DFT results

r2SCAN+rVV10 gives t-HfO2 (001) (distorted by relaxation)/ZrN (100) (remark: an idealized interface; this method failed its lab check) a clamped-ion inverse interface capacitance of 0.2 m²/F and an interface contribution to EOT (frozen ions) of 0.1 Å.
PET-MAD-S 1.6 (machine-learned potential) predicts that TaWGeSi3 (space group P4mm) has a C44 of 184.1 GPa, a Poisson's ratio from the Hill-averaged bulk and shear moduli of 0.157, a vL (polycrystal) of 6.150 km s⁻¹, a vt (polycrystal) of 3.923 km s⁻¹ and a θD from elastic constants of 529.7 K.
r2SCAN predicts that Ta3B4 (space group Immm) (at 600 K) (remark: metallic, and in good metals electrons carry most of the heat; by r2SCAN, their part is 76 W/(m K) at 300 K; the lattice part leaves out scattering by electrons, so may be too high) has a phononic part of the thermal conductivity of 20 W/(m·K), an isotopically pure lattice thermal conductivity of 20 W/(m·K), a lattice thermal conductivity including grain-boundary scattering (100 nm grains) of 13 W/(m·K), a phonon thermal diffusivity Dph of 5.5 mm²/s, an isochoric heat capacity Cv of 3.63 MJ/(m³ K) and a mode-heat-capacity-weighted average anharmonic linewidth as a percentage of frequency of 1.4.
r2SCAN+rVV10 gives AuNpI6 (space group C2/m) a transport spin polarization Pt of -31 %.